DFT-r2SCAN run on cesium niobium molybdenum nitride (CsNbMoN₄) [P6₃, no. 173], temperature: 300 finished: lattice thermal conductivity along the most conductive direction at 300 K (BTE, r2SCAN) = 2.44 W/m·K, average LTC at 300 K excluding isotope scattering, from r2SCAN Boltzmann transport calculations = 1.72 W/m·K, mean relative phonon linewidth at 300 K (r2SCAN) = 5.9 %, proportion of heat-carrying phonon scattering due to four-phonon interactions in an r2SCAN BTE calculation at 300 K = 31 %, phonon mean free path at which the normalized cumulative κL reaches 0.5 (BTE with r2SCAN, T = 300 K) = 2.0 nm
DFT-r2SCAN run on LaAcO2Te [P4/mmm], temperature: 300 finished: lattice thermal conductivity along the most conductive direction at 300 K (BTE, r2SCAN) = 8.53 W/m·K, lowest directional κL at 300 K (r2SCAN) = 1.97 W/m·K, lattice thermal conductivity anisotropy κ_max/κ_min at 300 K (r2SCAN) = 4.3, average LTC at 300 K excluding isotope scattering, from r2SCAN Boltzmann transport calculations = 6.46 W/m·K, mean relative phonon linewidth at 300 K (r2SCAN) = 1.5 %, fractional contribution of intermode tunnelling to κph at T = 300 K from the phonon Boltzmann equation in r2SCAN = 3 %